{"formula": "hexagonal GeO2", "sg": "No. 194", "xc": "WC", "unit cell volume [Å³]": 258.7, "number of atoms in the cell": 12}
{"formula": "tetragonal ZrTiGe", "sg": "No. 139", "xc": "r²SCAN", "cell volume V [Å³]": 217.1, "number of formula units Z": 4}
{"formula": "trigonal Ni3Zn2Ge4", "sg": "No. 164", "xc": "r²SCAN", "conventional cell volume (9 atoms) [Å³]": 133.5}
{"formula": "BaCa5O6", "sg": "C2/m", "xc": "r²SCAN", "unit cell volume [Å³]": 361.0, "number of formula units Z": 2}
{"formula": "Cd2TeSe", "sg": "P-4m2", "xc": "r²SCAN", "unit cell volume [Å³]": 127.8, "number of formula units Z": 1}
{"formula": "rhombohedral Cu3ScSe3", "sg": "No. 148", "xc": "HSE", "conventional cell volume (hexagonal axes, 42 atoms) [Å³]": 790.9}
{"formula": "rhombohedral Ti2GaC", "sg": "No. 160", "xc": "GGA-PBEsol", "unit cell volume (hexagonal axes) [Å³]": 160.3, "number of atoms in the cell": 12}
{"formula": "In7Pb2", "sg": "P-31m", "xc": "vdW-DF-cx", "cell volume (Z = 1) [Å³]": 243.2}
{"formula": "alpha-RbN3", "xc": "r²SCAN", "cell volume V [Å³]": 298.1, "number of atoms in the cell": 16}
{"formula": "W2MoCrN4", "sg": "Cm", "xc": "PET-OMat-S (machine-learned potential)", "cell volume (Z = 2) [Å³]": 155.3, "volume per atom [Å³]": 9.704}
{"formula": "Y2Co3Ga", "sg": "P63/mmc", "xc": "r²SCAN", "unit-cell volume (12 atoms) [Å³]": 199.1}
{"formula": "trigonal CsPbInCl6", "sg": "No. 149", "xc": "MS1", "unit cell volume [Å³]": 342.0, "number of atoms in the cell": 9, "volume per atom [Å³]": 38.00}